Simulation summary

When Mg4O(AsO4)2 in P-4m2 is calculated with PBE, the total magnetic moment per atom is 0.00 μB per atom.

We ran r2SCAN+rVV10 on CsLiMn2As2 in P4mm and found that its total magnetic moment per atom is 0.00 μB per atom.

We ran r2SCAN+rVV10 on SbOF3 in P-1 and found that its total magnetic moment per atom is 0.00 μB per atom.

When ZrCrRh6C in F-43m is calculated with PBE, the total magnetic moment per atom is 0.25 μB per atom.